Compound  Space group  measured  Functional  Remark  Result
Cr₄Zr₃NbF₂₄  Pm  -  r2SCAN+U  -  formation energy relative to the convex hull 43 meV atom⁻¹; density ρ 3.13 g/cm^3
TlCuZrTe3  P21/m  -  r2SCAN+rVV10  -  formation energy relative to the convex hull 9 meV atom⁻¹; cohesive energy per atom 4.00 eV/atom; density ρ 7.09 g/cm^3; ΔE_f with SOC -0.640 eV/atom
Ga₄B₆O₁₅  R3  -  r2SCAN meta-GGA  -  formation energy relative to the convex hull 29 meV atom⁻¹; cohesive energy per atom 6.00 eV/atom; density ρ 3.64 g/cm^3
Cs₂Pd₃US₆  Fmmm  -  r2SCAN+rVV10  -  formation energy relative to the convex hull 0.0 meV atom⁻¹; cohesive energy per atom 4.43 eV/atom; density ρ 5.39 g/cm^3; ΔE_f with SOC -1.152 eV/atom
Ca₂TaN₃  Cmc2₁  -  r2SCAN meta-GGA  -  formation energy relative to the convex hull 0.0 meV atom⁻¹; cohesive energy per atom 5.89 eV/atom; density ρ 5.18 g/cm^3; ΔE_f with SOC -1.478 eV/atom
C₁₈H₁₈N₂O  P2₁  -  r2SCAN+rVV10  -  formation energy relative to the convex hull 181 meV atom⁻¹; cohesive energy per atom 5.02 eV/atom; density ρ 1.32 g/cm^3
Ca4GeP4  P42/nmc  -  r2SCAN meta-GGA  -  formation energy relative to the convex hull 26 meV atom⁻¹; cohesive energy per atom 3.98 eV/atom; density ρ 2.78 g/cm^3
LuVF₇  P2₁/m  -  r2SCAN+U  -  formation energy relative to the convex hull 0.0 meV atom⁻¹; density ρ 4.81 g/cm^3
SrPd₄O₈  R-3m  -  r2SCAN meta-GGA  -  formation energy relative to the convex hull 70 meV atom⁻¹; cohesive energy per atom 4.02 eV/atom; density ρ 5.37 g/cm^3
Sb2P4O13  C2/c  -  r2SCAN+rVV10  -  formation energy relative to the convex hull 0.0 meV atom⁻¹; cohesive energy per atom 5.12 eV/atom; density ρ 3.71 g/cm^3; ΔE_f with SOC -2.122 eV/atom
Sr(OH)₂  Pnma  -  r2SCAN meta-GGA  -  formation energy relative to the convex hull 0.0 meV atom⁻¹; cohesive energy per atom 4.40 eV/atom; density ρ 3.47 g/cm^3
Al₂SiSe  I-42d  -  r2SCAN meta-GGA  -  formation energy relative to the convex hull 71 meV atom⁻¹; cohesive energy per atom 3.96 eV/atom; density ρ 2.85 g/cm^3
SrLaCuS3  Cmcm  -  r2SCAN meta-GGA  -  formation energy relative to the convex hull 33 meV atom⁻¹; cohesive energy per atom 5.03 eV/atom; density ρ 4.49 g/cm^3
Na₄BeBr₆  Cc  -  r2SCAN+rVV10  -  formation energy relative to the convex hull 54 meV atom⁻¹; cohesive energy per atom 3.14 eV/atom; density ρ 3.02 g/cm^3
Rb₂Tl₃PuO₆  C2/m  -  r2SCAN+U  -  formation energy relative to the convex hull 49 meV atom⁻¹; density ρ 7.63 g/cm^3
C-type VP₃O₉  -  -  r2SCAN+U  -  formation energy relative to the convex hull 0.0 meV atom⁻¹; density ρ 2.99 g/cm^3
VO(SO₄)·H₂O  P2₁2₁2₁  -  r2SCAN+U  -  formation energy relative to the convex hull 0.0 meV atom⁻¹; density ρ 2.86 g/cm^3
K₂BaPu₃O₁₂  P-1  -  r2SCAN meta-GGA  -  formation energy relative to the convex hull 51 meV atom⁻¹; cohesive energy per atom 5.21 eV/atom; density ρ 6.02 g/cm^3; ΔE_f with SOC -2.657 eV/atom
NaGeAsSe3  P21/m  -  r2SCAN+rVV10  -  formation energy relative to the convex hull 96 meV atom⁻¹; cohesive energy per atom 3.18 eV/atom; density ρ 4.68 g/cm^3
MnTa2O6  P2/c  MnTa2O6 (tantalite, Pbcn): density 8.1 g/cm³  r2SCAN+U  -  formation energy relative to the convex hull 22 meV atom⁻¹; density ρ 8.06 g/cm^3; ΔE_f with SOC -2.976 eV/atom
CsFeCl₄  Pnma  density 2.74 g/cm³ (BaSO4 type, single crystal)  r2SCAN+U+rVV10  -  formation energy relative to the convex hull 9 meV atom⁻¹; density ρ 2.90 g/cm^3
Cs₂Hg₂F₇  P-1  -  r2SCAN meta-GGA  -  formation energy relative to the convex hull 22 meV atom⁻¹; cohesive energy per atom 2.80 eV/atom; density ρ 5.86 g/cm^3; ΔE_f with SOC -2.032 eV/atom
CaSn₃Te₄  Cmmm  -  r2SCAN+rVV10  -  formation energy relative to the convex hull 30 meV atom⁻¹; cohesive energy per atom 3.49 eV/atom; density ρ 5.86 g/cm^3; ΔE_f with SOC -0.651 eV/atom
BaVMoO6  C2  -  r2SCAN+U  -  formation energy relative to the convex hull 91 meV atom⁻¹; density ρ 4.81 g/cm^3
KAg₂AsCl₆  R3  -  r2SCAN+rVV10  -  formation energy relative to the convex hull 62 meV atom⁻¹; cohesive energy per atom 2.85 eV/atom; density ρ 3.51 g/cm^3
RbTlMo₂O₈  P-3m1  -  r2SCAN meta-GGA  -  formation energy relative to the convex hull 17 meV atom⁻¹; cohesive energy per atom 4.95 eV/atom; density ρ 4.33 g/cm^3; ΔE_f with SOC -1.871 eV/atom
C₁₀H₁₁Cl₅N₂Re  P2₁/m  -  r2SCAN+rVV10  -  formation energy relative to the convex hull 181 meV atom⁻¹; cohesive energy per atom 4.66 eV/atom; density ρ 2.40 g/cm^3; ΔE_f with SOC -0.282 eV/atom
DyCuS₂  Pnma  -  r2SCAN meta-GGA  4f levels left out  formation energy relative to the convex hull 0.0 meV atom⁻¹; density ρ 5.85 g/cm^3
C₃₆H₂₀F₄N₁₀O₈  P-1  -  r2SCAN+rVV10  -  formation energy relative to the convex hull 489 meV atom⁻¹; cohesive energy per atom 5.17 eV/atom; density ρ 1.64 g/cm^3
NaZnPO4  I-4  -  r2SCAN meta-GGA  -  formation energy relative to the convex hull 9 meV atom⁻¹; cohesive energy per atom 4.74 eV/atom; density ρ 3.17 g/cm^3
C15H11BrF3NO2S  P21  -  r2SCAN+rVV10  -  formation energy relative to the convex hull 357 meV atom⁻¹; cohesive energy per atom 4.93 eV/atom; density ρ 1.80 g/cm^3
MgIn₂Te₄  I-42m  density 5.39 g/cm³ (β-Cu2HgI4 type)  r2SCAN+rVV10  -  formation energy relative to the convex hull 0.0 meV atom⁻¹; cohesive energy per atom 3.05 eV/atom; density ρ 5.17 g/cm^3; ΔE_f with SOC -0.597 eV/atom